Simulation summary

When crystalline W₃ScN₄/a-ZrO₂, with 7 O/nm² at the interface is calculated with r2SCAN with HSE06 band edges (remark: a learned potential made the glass; doubtful), the p-SBH is 3.423 eV.